Sc5Pd2Al3 [Cmcm] / r²SCAN / cell volume V (Z = 4) 818.0 Å³
Zn₂Al₃ [C2/m] / GGA-PBEsol / unit-cell volume (Z = 2) 155.4 Å³
Ta4WTi [P4/mmm] / PET-MAD-S 1.6 (machine-learned potential) / unit cell volume (Z = 1) 105.0 Å³ / volume per atom 17.50 Å³
ScBiO4 [P2/c] / GGA-PBEsol / volume of the unit cell (12 atoms) 150.9 Å³ / volume per atom 12.57 Å³
CsCl-type MnRh / GGA-PBEsol / unit cell volume 26.92 Å³ / number of formula units Z 1 / volume per atom 13.46 Å³
ordered Mg₀.₂Cd₀.₈S [I-4] / r²SCAN / unit-cell volume 497.5 Å³ / number of atoms in the cell 20
TlBiMn2O6 [R3] / r2SCAN+rVV10 / volume of the unit cell (hexagonal axes, Z = 3) 436.2 Å³
PdSbO₄ [Cmmm] / r²SCAN / volume of the unit cell 139.1 Å³ / number of atoms in the cell 12
bcc Cd / PW91 / unit cell volume 46.41 Å³ / number of atoms in the cell 2
YNiAl₂ [Cmcm] / vdW-DF3-opt2 / cell volume V (Z = 4) 280.3 Å³
W₅Mo [Cmmm] / PET-OMat-S (machine-learned potential) / unit cell volume 193.3 Å³ / number of formula units Z 2
wurtzite CdS [P6₃mc] / Stillinger-Weber (force field) / volume of the unit cell (4 atoms) 99.33 Å³
Pd₅HgSe [P4/mmm] / r²SCAN / unit cell volume (Z = 1) 116.0 Å³ / volume per atom 16.57 Å³
BaAgGe [P-6m2] / OFR2 / cell volume (Z = 1) 83.54 Å³
tetragonal rutile SnO₂ / SevenNet-l3i5+D3(BJ) (machine-learned potential) / unit cell volume 74.42 Å³ / number of atoms in the cell 6
C₂H₆N₁₀O₂ [P-1] / PET-OMat-S+D3(BJ) (machine-learned potential) / conventional cell volume (20 atoms) 182.8 Å³
Nb₅Mn₄Ru [P4/mmm] / PET-OMat-S (machine-learned potential) / cell volume (10 atoms) 148.1 Å³ / volume per atom 14.81 Å³
Sc₄Au₆CuAg [I4mm] / HSEsol / conventional cell volume (24 atoms) 419.7 Å³
GaAl3O6 [R-3] / MACE-MPA-0+D3(BJ) (machine-learned potential) / unit cell volume (hexagonal axes) 280.1 Å³ / number of formula units Z 3
In2SnBi2 [C2/m] / GGA-PBEsol / volume of the unit cell (Z = 4) 566.9 Å³
TmMg2 [P4/nmm] / r²SCAN / cell volume V 150.8 Å³ / number of formula units Z 2
Ti6Fe7 [I4/mmm] / r²SCAN / conventional cell volume (Z = 2) 331.8 Å³ / volume per atom 12.76 Å³
cubic diamond (C) / PET-OMAD-S (machine-learned potential) / unit cell volume 44.91 Å³ / number of atoms in the cell 8
TmMgGa [P-62m] / r2SCAN+rVV10 / unit cell volume 192.1 Å³ / number of atoms in the cell 9 / volume per atom 21.34 Å³
LiCo2Rh [P4mm] / r²SCAN / volume of the unit cell 46.88 Å³ / number of formula units Z 1 / volume per atom 11.72 Å³
BaCa₃Te₄ [Cmmm] / HSE06 / unit cell volume 564.5 Å³ / number of formula units Z 2
RbBe₂F₅ [P321] / r²SCAN / unit cell volume (8 atoms) 116.2 Å³
CoCN₂ [P6₃/mmc] / GGA-PBEsol / unit cell volume 68.39 Å³ / number of atoms in the cell 8
Cu2ZnO4 [Fd-3m] / r²SCAN / cell volume V (56 atoms) 568.2 Å³ / volume per atom 10.15 Å³
DyCu₂Ge₂ [I4/mmm] / r²SCAN / cell volume V 165.7 Å³ / number of formula units Z 2 / volume per atom 16.57 Å³
KInS₂ [C2/c] / r2SCAN0 / unit-cell volume (64 atoms) 1799 Å³ / volume per atom 28.11 Å³
Ho₅Mn₃Ga₂ [I2₁3] / GGA-PBE / unit cell volume (40 atoms) 884.8 Å³